Simulation summary

When the (0001) facet of trigonal Ti3O (#163) (outermost layer a half layer of O, subsurface 3 Ti) is calculated with r²SCAN, the vacuum work function is 4.23 eV. We ran r2SCAN+rVV10 on the (10-10) facet of hexagonal CaAgBi (#186) (outermost layer AgBi, subsurface 2 Ca) and found that its Δz of surface Ag (positive away from the slab center) is -0.17 angstrom and its Δz of surface Bi (positive away from the slab center) is 0.10 angstrom. When monoclinic BeAs2 (#15) (temperature: 600 K) is calculated with r²SCAN, the lattice heat conductivity is 19 W/mK, the κ_lat without phonon-isotope scattering is 19 W/mK, the lattice contribution to the thermal conductivity with 100 nm grains is 8.2 W/mK, the lattice contribution to the thermal diffusivity is 9.3 mm²/s, the isochoric heat capacity per unit volume is 2.08 MJ/(m³ K) and the anharmonic linewidth/frequency (heat-capacity-weighted, %) is 0.80. We ran r²SCAN on hexagonal YNi3ZnB (#191) and found that its C11 is 249 GPa, its C12 is 109 GPa, its C13 is 91.5 GPa, its C33 is 305 GPa and its C44 is 64.2 GPa. We ran HSE06+SOC on electrons in BaTe (Pm-3m) and found that its Seebeck coefficient at room temperature and a carrier concentration of 1e+18 cm⁻³ is -447 uV/K, its Seebeck coefficient at room temperature and a carrier concentration of 1e+19 cm⁻³ is -253 uV/K, its Seebeck coefficient at room temperature and a carrier concentration of 1e+20 cm⁻³ is -93 uV/K and its Seebeck coefficient at room temperature and a carrier concentration of 1e+21 cm⁻³ is -36 uV/K. We ran r²SCAN on tetragonal MgTa2Ir3 (#123) and found that its imaginary part of the dielectric constant due to interband transitions at 0.5 eV is 69, its imaginary part of the dielectric constant due to interband transitions at 0.75 eV is 42, its imaginary part of the dielectric constant due to interband transitions at 1 eV is 23, its imaginary part of the dielectric constant due to interband transitions at 1.25 eV is 17, its imaginary part of the dielectric constant due to interband transitions at 1.5 eV is 16 and its imaginary part of the dielectric constant due to interband transitions at 2 eV is 20. When Zr4W3 (P6/mmm) is calculated with r²SCAN, the V/N is 19.7 Å^3/atom. When rhombohedral Sr3Ag2In7 (#166) is calculated with r²SCAN, the 4d-projected local density of states at the Fermi level per eV per strontium atom is 0.43, the 4d-projected local density of states at the Fermi level per eV per silver atom is 0.040, the 5s-projected local density of states at the Fermi level per eV per indium atom is 0.066 and the 5p-projected local density of states at the Fermi level per eV per indium atom is 0.36.